Calculated properties

Formula & Symmetry & experiment & Method & Remark & B/G & Longitudinal speed of sound [km/s] & Transverse elastic wave velocity v_t [km/s] & Mean sound velocity v_m [km/s] & Debye characteristic temperature [K] & Minimum phonon thermal conductivity [W/m·K] \\
\hline
monoclinic Co₂La₄Mg₃ & No. 10 & - & DFT-r2SCAN & metallic, and in good metals electrons carry most of the heat & 2.16 & 3.39 & 1.81 & 2.03 & 200 & 0.43 \\
87R-CSi & No. 160 & CSi (phase not stated): longitudinal speed of sound = 12200 m/s (ceramic, ultrasonic pulse-echo), transverse speed of sound = 7.8 km/s (ceramic, armour-grade tile, density 3.154 g/cm3, ultrasonic), Debye temperature = 1200 K (298 K) & DFT-r2SCAN & - & 1.12 & 12.4 & 7.93 & 8.72 & 1191 & 3.3 \\
monoclinic Au₆MnTi & No. 12 & - & DFT-r2SCAN & metallic, and in good metals electrons carry most of the heat & 3.99 & 3.59 & 1.55 & 1.76 & 204 & 0.56 \\
double perovskite Bi₂CrFeO₆ & - & - & r2SCAN+U & - & 2.16 & 4.90 & 2.62 & 2.93 & 378 & 1.1 \\
tetragonal La₃Si₂ & No. 127 & - & DFT-r2SCAN & metallic, and in good metals electrons carry most of the heat & 1.82 & 4.27 & 2.40 & 2.67 & 261 & 0.54 \\
orthorhombic AlGeTi & No. 63 & - & DFT-r2SCAN & metallic, and in good metals electrons carry most of the heat & 1.41 & 6.65 & 4.01 & 4.43 & 527 & 1.3 \\
orthorhombic AuF₂ & No. 71 & - & r2SCAN+rVV10 & - & 2.99 & 2.68 & 1.29 & 1.45 & 173 & 0.47 \\
thortveitite-type Mn₂O₇P₂ & - & - & r2SCAN+U & - & 2.38 & 7.26 & 3.77 & 4.22 & 556 & 1.6 \\
monoclinic Ir₂Te₆V & No. 12 & - & DFT-r2SCAN & - & 1.69 & 3.84 & 2.21 & 2.45 & 250 & 0.54 \\
tetragonal AuMg₆Pd & No. 139 & - & DFT-r2SCAN & metallic, and in good metals electrons carry most of the heat & 1.91 & 4.42 & 2.45 & 2.73 & 304 & 0.72 \\
Mg2ZnF6 & Pnnm & - & DFT-r2SCAN & - & 1.87 & 5.75 & 3.22 & 3.58 & 472 & 1.3 \\
hexagonal FO₁₂Sc₃Se₄ & No. 173 & - & DFT-r2SCAN & - & 1.62 & 5.06 & 2.95 & 3.27 & 407 & 1.1 \\
trigonal LaMgPt₂Zn₂ & No. 164 & - & DFT-r2SCAN & metallic, and in good metals electrons carry most of the heat & 2.91 & 3.90 & 1.90 & 2.13 & 237 & 0.60 \\
orthorhombic MnO₈Sb₂Ti & No. 65 & - & r2SCAN+U & - & 1.98 & 7.48 & 4.11 & 4.59 & 606 & 1.7 \\
Ni12ZnSb3 & P4/mmm & - & DFT-r2SCAN & metallic, and in good metals electrons carry most of the heat & 2.40 & 5.50 & 2.85 & 3.19 & 413 & 1.2 \\
orthorhombic B₁₀CoSr₂ & No. 55 & - & DFT-r2SCAN & metallic, and in good metals electrons carry most of the heat & 1.11 & 9.22 & 5.90 & 6.48 & 880 & 2.4 \\
tetragonal Al₈Cu₄Hf & No. 139 & - & DFT-r2SCAN & metallic, and in good metals electrons carry most of the heat & 1.86 & 6.13 & 3.43 & 3.82 & 467 & 1.2 \\
rhombohedral Ba₃IrKO₆ & No. 167 & - & DFT-r2SCAN & - & 2.06 & 4.48 & 2.43 & 2.72 & 315 & 0.79 \\
orthorhombic CuCNH₂S₂ & No. 19 & - & DFT-r2SCAN & - & 1.73 & 4.45 & 2.54 & 2.83 & 355 & 0.94 \\
Ca2Nb2O7 & P-1 & - & DFT-r2SCAN & - & 2.52 & 5.82 & 2.96 & 3.32 & 403 & 1.1 \\
monoclinic AsNaO₅V & No. 14 & - & r2SCAN+U & - & 1.77 & 6.19 & 3.52 & 3.91 & 512 & 1.4 \\
tetragonal Sn₁₂Sr₃Y & No. 123 & - & DFT-r2SCAN & metallic, and in good metals electrons carry most of the heat & 1.85 & 3.56 & 1.99 & 2.22 & 218 & 0.46 \\
orthorhombic K₂P₂Pd & No. 63 & - & r2SCAN+rVV10 & - & 1.89 & 3.87 & 2.16 & 2.40 & 242 & 0.52 \\
orthorhombic Au₇CaZn₅ & No. 44 & - & DFT-r2SCAN & metallic, and in good metals electrons carry most of the heat & 5.99 & 3.24 & 1.20 & 1.36 & 157 & 0.47 \\
monoclinic AsIn₃Se₃ & No. 8 & - & r2SCAN+rVV10 & - & 1.97 & 3.23 & 1.78 & 1.98 & 192 & 0.40 \\
HfPdCu2 & Pmmn & - & DFT-r2SCAN & metallic, and in good metals electrons carry most of the heat & 3.30 & 4.41 & 2.05 & 2.31 & 281 & 0.79 \\
Sc2Mn3Ni & C2/m & - & DFT-r2SCAN & metallic, and in good metals electrons carry most of the heat & 1.47 & 5.14 & 3.07 & 3.39 & 401 & 0.99 \\
antiperovskite AlCHo₃ & - & - & DFT-r2SCAN & metallic, and in good metals electrons carry most of the heat & 1.21 & 4.84 & 3.04 & 3.35 & 352 & 0.76 \\
tetragonal MgPt₄Zn₃ & No. 139 & - & DFT-r2SCAN & metallic, and in good metals electrons carry most of the heat & 2.53 & 4.37 & 2.22 & 2.49 & 304 & 0.83 \\
C5H5ClCuN3O2 & P21/c & - & r2SCAN+rVV10 & - & 2.99 & 3.61 & 1.74 & 1.95 & 264 & 0.82 \\
tetragonal MnRuSe₂ & No. 115 & - & r2SCAN+rVV10 & metallic, and in good metals electrons carry most of the heat & 1.49 & 3.30 & 1.96 & 2.17 & 237 & 0.54 \\
D024 Pt₃Zr & No. 194 & - & DFT-r2SCAN & metallic, and in good metals electrons carry most of the heat & 2.23 & 4.73 & 2.51 & 2.80 & 329 & 0.84 \\